Calculated properties

r2SCAN meta-GGA gives TaSrRbO₄ [P2₁/m, monoclinic] a volume of 21 Å³ per atom.

r2SCAN meta-GGA gives the (010) surface of In3Al2As4Sb [Imm2] (4.3 Å film) a surface ionization energy of 5.0 eV.

HSE06+D3 gives BiAs₅Se₆Te₃ [P3m1, trigonal] a volume of 25 Å³ per atom.

r2SCAN+rVV10 predicts that P-43m Cu3NbS4(110) on F-43m InSb(110) has a shortest distance across of 2.46 Å.

r2SCAN+rVV10 predicts that Pm-3m SrZrO3(100) on Fm-3m CoO(100) has a work of separation of 2.27 J/m², a shortest distance across of 2.08 Å and an interface dipole of -0.75 eV.

r2SCAN+rVV10 predicts that amorphous La₁₀.₆Ge₉.₂Ti₉.₂Ta₅.₁O₆₅.₈ (remark: a learned potential made the glass) has an electronic dielectric constant of 4.16 and a static dielectric constant of 20.3.

SevenNet-l3i5 (machine-learned potential) gives Fe₇Mn [Fm3̄m, cubic] (remark: without LO-TO splitting) a top optical phonon of 170 cm⁻¹.

r2SCAN with HSE06 band edges predicts that Si vacancy in NaCa2Si3O8(OH) [P-1] (site 2i at 0.15 0.55 0.78) has a unpaired electrons (charge +2) of 0.00, a unpaired electrons (charge +1) of 1, a unpaired electrons (charge 0) of 0.00, a unpaired electrons (charge -1) of 1, a unpaired electrons (charge -2) of 0.00 and a unpaired electrons (charge -4) of 0.00.

HSE06 hybrid DFT predicts that NiLaP [I4₁md, tetragonal] has a shear modulus (Hill average) of 57.51 GPa, a Young's modulus (Hill average) of 147.7 GPa, an elastic constant C11 of 204.6 GPa, an elastic constant C12 of 64.65 GPa, an elastic constant C13 of 69.89 GPa and an elastic constant C33 of 208.8 GPa.

r2SCAN+rVV10 with HSE06 band edges gives Te on S's site in Ag2In2Te3S [C2] (in the growth that favours it most) a formation energy with Fermi level at valence band top (charge 0) of -0.10 eV.

r2SCAN meta-GGA predicts that YAgOSe [P4/nmm] has a mean Bader basin volume (Ag) of 18.2 Å³, a mean Bader basin volume (Y) of 13.8 Å³, a mean Bader basin volume (O) of 12.9 Å³ and a mean Bader basin volume (Se) of 28.2 Å³.

r2SCAN meta-GGA predicts that NaCm(SeO₄)₂ [P1̄, triclinic] has a largest spin moment within a sphere of 6.46 μB.

r2SCAN meta-GGA predicts that Zn₅Au₄Ag [P4/mmm, tetragonal] has a plasma frequency of 8.65 eV, a rms Fermi velocity of 14.0 ×10⁵ m/s, a resistivity times mean free path of 9.45 ×10⁻¹⁶ Ω m², a lowest plasma frequency of 8.36 eV, a highest plasma frequency of 8.79 eV and a resistivity times mean free path along best axis of 9.03 ×10⁻¹⁶ Ω m².

HSE06 hybrid DFT gives an Al_Mg center in HgMg₂Se₃ [Cc, monoclinic] (Wyckoff position 4a (0, 0.08, 0)) a transition level above valence band (+1/0) of 2.17 eV and a transition level below conduction band (+1/0) of 0.03 eV.

DFT (PBEsol) predicts that BiRuZrLi [F4̄3m, cubic] has a lowest optical phonon at the zone centre (negative if imaginary) of 152.2 cm⁻¹ and a birefringence (extraordinary less ordinary index) of 0.000.

DFT (PBEsol) gives Ba2CaSb2 [P-3m1] a hole mass (harmonic mean over directions) of 0.238 m_e.